Formula & Symmetry & System & Method & Remark & Result \\
\hline
C₁₀H₈BrNO₂ & P1̄, triclinic & - & r2SCAN+rVV10 & - & EFG Vzz (N) -6.53 ×10²¹ V/m²; η of the EFG at N 0.16; absolute value of the nuclear quadrupole coupling constant of nitrogen 3.23 MHz; highest-frequency N NQR line 2.55 MHz; EFG Vzz (Br) 71.1 ×10²¹ V/m²; η of the EFG at Br 0.04 \\
CaBi2HfO6 & R3 & - & r2SCAN & - & conduction-band effective mass 0.86 m₀ \\
Li2CaEuF8 & I-4 & - & r2SCAN shifted to the HSE06 gap & - & calculated absorption threshold measured from the band-gap energy 0.14 eV; photon energy hν at the 10 per micron onset of direct absorption 0.59 eV; α_direct at λ = 589 nm 5.5 per μm; photovoltaic efficiency limit of a 0.5 μm film from direct optical transitions 8.8 % \\
R-3m RbNdSe2(10-11) on I-42d AgAlSe2(110) & - & - & r2SCAN+rVV10 with HSE06 band edges & 4f levels left out & Ev(RbNdSe₂) - Ev(AgAlSe₂) 0.10 eV; Ec(RbNdSe₂) - Ec(AgAlSe₂) 0.30 eV \\
TaNi8 & I4/mmm & - & r2SCAN & - & single-crystal elastic constant C11 375 GPa; single-crystal elastic constant C12 114 GPa; single-crystal elastic constant C13 192 GPa; single-crystal elastic constant C33 306 GPa; single-crystal elastic constant C44 138 GPa; single-crystal elastic constant C66 59.2 GPa \\
beta-monocalcium silicate & P1̄, triclinic & at 600 kelvin & r2SCAN & - & frequency at which the normalised accumulated lattice thermal conductivity reaches 50% 72 cm⁻¹; frequency at which the normalised accumulated lattice thermal conductivity reaches 90% 384 cm⁻¹ \\
In₂AsP(112) slab & P4̄m2, tetragonal & - & RPBE & - & RPBE-calculated carbon adsorption energy ΔE_C* 4.11 eV \\
GaZr₄N₃ & P6₃/mmc, hexagonal & - & r2SCAN & - & u_rms,∥c(Ga, 298 K) 0.059 angstrom; Ga RMS displacement ⊥ c at 298 K 0.112 angstrom; u_rms,∥c(Zr, 298 K) 0.055 angstrom; Zr RMS displacement ⊥ c at 298 K 0.055 angstrom; u_rms,∥c(N, 298 K) 0.065 angstrom; N RMS displacement ⊥ c at 298 K 0.062 angstrom \\
NaAgO2 & C2/c & - & LDA & - & aggregate shear-wave velocity VS 1.962 km/s; θD^el 272.2 K \\
LaAgSeS & R3̄m, rhombohedral & hole carriers & HSE06 + SOC & - & thermopower S with 1e+18 carriers/cm³ at 900 K 777 uV/K; thermopower S with 1e+19 carriers/cm³ at 900 K 579 uV/K; thermopower S with 1e+20 carriers/cm³ at 900 K 381 uV/K; thermopower S with 1e+21 carriers/cm³ at 900 K 190 uV/K \\
LiMo2SbO8 & C2/c & - & r2SCAN & - & maximum polar-mode LO frequency ωLO 956 cm⁻¹ \\
Mn₂Co₄SiGe & P4/mmm, tetragonal & -1% (001) biaxial strain & r2SCAN & - & (001) out-of-plane strain 1.127 % \\